Computed values

Task: estimate the r²SCAN result for KBa7V4O16TeI (space group P1).
Answer: unit-cell volume (30 atoms) 644.1 Å³

Q: What does AM05 give for La2CCl (space group R-3m)?
A: The unit-cell volume (hexagonal axes) is 274.3 Å³ and the number of formula units Z is 3.

Q: What does vdW-DF-C09 give for Sr$_{2}$CuSO$_{2}$ (space group Immm)?
A: The unit-cell volume (Z = 2) is 210.6 Å³.

Q: What does r²SCAN give for zinc-blende ZnS?
A: The unit-cell volume is 156.6 Å³, the number of atoms in the cell is 8 and the volume per atom is 19.57 Å³.